First-principles data

r²SCAN+U predicts that rhombohedral AlB2FeO6 (space group R-3) (temperature: 300) has a four-phonon contribution to the total scattering rate of heat-carrying phonons at room temperature (BTE, r2SCAN+U) of 3.3 % and a mean free path at which the normalized cumulative κph reaches 0.5 at room temperature in r²SCAN+U BTE calculations of 45.6 nm.